Calculated properties

HSE06 with spin-orbit coupling run on PbSnC4N2H16I4Br2 (P1) finished: band gap with spin-orbit coupling in HSE06 = 1.45 eV, spin splitting at the valence edge in HSE06 = 43 meV, linear coefficient of the valence edge's spin splitting in HSE06 = 0.96 eV Å, share of Rashba's pattern in the valence edge's spins in HSE06 = 64 %, share of the valence edge's spins on one axis in HSE06 = 87 %, overall share of the valence edge's spins on one axis in HSE06 = 86 %
HSE06 with spin-orbit coupling run on LiBiHgAl2Te3 (Pmm2) finished: band gap with spin-orbit coupling in HSE06 = 0.07 eV, spin splitting at the valence edge in HSE06 = 73 meV, linear coefficient of the valence edge's spin splitting in HSE06 = 3.99 eV Å, share of Rashba's pattern in the valence edge's spins in HSE06 = 66 %, share of the valence edge's spins on one axis in HSE06 = 98 %, overall share of the valence edge's spins on one axis in HSE06 = 93 %